Simulation summary

## GaCr5S8 (space group No. 8)
DFT-r2SCAN results
Ga 4s orbital occupancy per atom: 1.8
normalized first moment of the occupied Ga 4s projected density of states about the VBM: -3.78 eV
Ga 4p orbital occupancy per atom: 0.9
Cr 3d orbital occupancy per atom: 4.7
normalized first moment of the occupied Cr 3d projected density of states about the VBM: -2.27 eV
S 3p orbital occupancy per atom: 4.6